DFT results

orthorhombic Sn6PtFeSr2 (space group Amm2) / DFT-PBEsol / V/N: 25 Å³ per atom
LuIn2GaN4 (space group P3m1) / DFT-PBEsol / V/N: 15 Å³ per atom
Hf3Sb3H (space group Cmcm), no spin / DFT-r2SCAN / V/N: 20 Å³ per atom
triclinic Sn2GeO4 (space group P-1) / r2SCAN+rVV10 / V/N: 16 Å³ per atom
rhombohedral GeAt2 (space group R-3m) / r2SCAN+rVV10 / V/N: 38 Å³ per atom
hexagonal SnNaAs (space group P63mc) / PBEsol+D3(BJ) / V/N: 26 Å³ per atom
monoclinic BiSc3SeO5 (space group P21/m) / MACE-MPA-0 (machine-learned potential) / V/N: 15 Å³ per atom
rhombohedral InZnAg2Sc4 (space group R-3m) / DFT-r2SCAN / V/N: 20 Å³ per atom
BaCo2Sn2 (space group I4/mmm) / DFT-PBEsol / V/N: 22 Å³ per atom
HgCd3STe3 (space group R3m) / DFT (LDA) / V/N: 31 Å³ per atom
orthorhombic ordered Mg0.2Hg0.4Zn0.4S (space group C2221) / PET-OMat-S (machine-learned potential) / V/N: 23 Å³ per atom
Be2SnGeP4 (space group I-4) / r2SCAN+rVV10 / V/N: 19 Å³ per atom